First-principles data

formula, symmetry, functional, energy above the ground-state hull [meV/atom], atomisation energy per atom [eV/atom], crystal density [g/cm^3]
Rb2Mo2O7 (rubidium molybdenum oxide), P-1, r2SCAN, 0.0, 5.21, 4.08